Computed values

Formula, Symmetry, Method, Result
zirconium triiodide, Pmmn, DFT (r2SCAN), unit cell volume (Z = 4) 668.2 Å³
zinc-blende gallium arsenide, F4̄3m, DFT (PBEsol), unit cell volume (8 atoms) 181.6 Å³; volume per atom 22.70 Å³
VCrPt6, P4/mmm, DFT (PBEsol), volume of the conventional unit cell 115.6 Å³; number of atoms in the cell 8
Al₄P₂AsSb, P4̄2m, DFT (r2SCAN), volume of the unit cell 185.1 Å³; number of formula units Z 1
Li2US3, C2/m, DFT (r2SCAN), unit cell volume (24 atoms) 482.9 Å³
ThCr2Si2-type BaRh₂As₂, -, optB86b-vdW, cell volume V 211.1 Å³; number of formula units Z 2; volume per atom 21.11 Å³
Nb₂Os, P3̄m1, hybrid DFT (HSE06), unit cell volume (Z = 2) 97.59 Å³; volume per atom 16.27 Å³
Cd₂Mg₂SeS₃, C2, hybrid DFT (HSE06), volume of the conventional unit cell 397.9 Å³; number of formula units Z 2
Cu₂HgBrCl₂I, P1, GFN1-xTB (tight binding), unit-cell volume 198.1 Å³; number of formula units Z 1
TiW, I4/mmm, DFT (r2SCAN), unit cell volume 258.1 Å³; number of atoms in the cell 16
Mg3HfPt4, Pmma, DFT (r2SCAN), conventional cell volume (Z = 2) 259.8 Å³; volume per atom 16.24 Å³
Fe₇C₃, Pnma, DFT (PBE), volume of the unit cell 362.4 Å³; number of formula units Z 4
β-InSe, P63/mmc, r2SCAN+rVV10, unit cell volume 237.4 Å³; number of formula units Z 4
Ba₂AsVN₄, P4mm, DFT (PBEsol), cell volume V 124.1 Å³; number of formula units Z 1
Hf2Bi, I4/mmm, PET-MAD-S 1.6 (machine-learned potential), unit cell volume 281.6 Å³; number of formula units Z 4; volume per atom 23.47 Å³
Rh5Au, P4/mmm, DFT (r2SCAN), unit cell volume (Z = 1) 86.13 Å³